DFT (LDA) gives Ba2PSbS6 in Fm-3m a unit cell volume (Z = 4) of 900.2 Å³.

SevenNet-l3i5 (machine-learned potential) gives PbTiBa2O6 in P4/mmm a unit cell volume of 147.9 Å³, a number of atoms in the cell of 10 and a volume per atom of 14.79 Å³.